Rh(111) on a TiN(110) substrate by r²SCAN+rVV10 -> work of separation W_sep 4.17 J m-2, W_ad (capped at 2γ_metal) 4.17 J m-2, equilibrium wetting angle θ_eq 55.8 °, equilibrium interface separation d_eq 2.03 angstrom
cubic TiW(110) [bcc (110)] grown on orthorhombic Ru2Si(010) by r²SCAN+rVV10 -> work of separation W_sep 5.70 J m-2, shortest interatomic distance across the interface 2.46 angstrom, contact potential -0.108 eV
monoclinic ZrS3(001) grown on hexagonal BaAl2O4(0001) by r²SCAN+rVV10 -> work of separation W_sep 0.42 J m-2, shortest interatomic distance across the interface 2.63 angstrom, interface dipole potential -0.63 eV
cubic CaTe(100) grown on rhombohedral KNO3(11-20) by r²SCAN+rVV10 -> work of separation W_sep 0.44 J m-2, shortest interatomic distance across the interface 2.34 angstrom, interface dipole potential 0.85 eV
cubic Ni(111) grown on cubic TiC(100), lattice match 2 by r²SCAN+rVV10 -> work of separation W_sep 3.39 J m-2, shortest interatomic distance across the interface 2.05 angstrom, contact potential 0.353 eV
tetragonal Gd2BiO2(001) grown on cubic NdTe(100) by r²SCAN+rVV10 -> work of separation W_sep 1.42 J m-2, shortest interatomic distance across the interface 3.12 angstrom, contact potential 1.87 eV
cubic PrB6(111) grown on cubic HfRu(111) by r²SCAN+rVV10 -> work of separation W_sep 3.03 J m-2, shortest interatomic distance across the interface 2.12 angstrom, contact potential -0.28 eV
orthorhombic PtO2(010) grown on cubic ZrO2(111) by r²SCAN+rVV10 -> work of separation W_sep 2.44 J m-2, shortest interatomic distance across the interface 1.97 angstrom, interface dipole potential 1.61 eV
cubic Ag(110) grown on rhombohedral Sb2TeSe2(0001) by r²SCAN+rVV10 (remark: this method failed a lab check: work of separation) -> work of separation W_sep 0.803 J m-2
P42/mnm GeO2(100) on P21212 As2SO6(001) by r²SCAN+rVV10 -> work of separation W_sep 0.30 J m-2, shortest interatomic distance across the interface 2.68 angstrom, interface dipole potential 0.38 eV
cubic GaP(110) grown on cubic BAs(110) by r²SCAN+rVV10 -> work of separation W_sep 1.37 J m-2, shortest interatomic distance across the interface 1.97 angstrom, interface dipole potential -0.40 eV
cubic TiN(100) grown on orthorhombic SrGd2O4(100) by r²SCAN+rVV10 (remark: this method failed a lab check: work of separation) -> work of separation W_sep 0.692 J m-2
orthorhombic Cu2ZnSiS4(010) grown on monoclinic Nb2O5(001) by r²SCAN+rVV10 -> work of separation W_sep 0.52 J m-2, shortest interatomic distance across the interface 2.00 angstrom, interface dipole potential -0.16 eV
orthorhombic TaVO5(100) grown on monoclinic Ta2O5(100) by r²SCAN+rVV10 -> work of separation W_sep 0.24 J m-2, shortest interatomic distance across the interface 2.23 angstrom, interface dipole potential -0.87 eV
Im-3m Nb(110) on P63mc AlN(11-20), fit 2 by r²SCAN+rVV10 (remark: this method failed a lab check: work of separation) -> work of separation W_sep 2.57 J m-2
cubic NaCl(110) grown on orthorhombic GeS(100) by r²SCAN+rVV10 -> work of separation W_sep 0.269 J m-2, shortest interatomic distance across the interface 3.04 angstrom, interface dipole potential 0.0936 eV